First-principles data

Compound & Symmetry & Theory & Result \\
\hline
Nb₂N₃ & Pnma & r2SCAN & average net Bader charge per Nb atom 2.27 e; average net Bader charge per N atom -1.51 e \\
RuCr₃Nb₄ & Pmmm & r2SCAN & average net Bader charge per Nb atom 0.57 e; average net Bader charge per Cr atom -0.29 e; average net Bader charge per Ru atom -1.40 e \\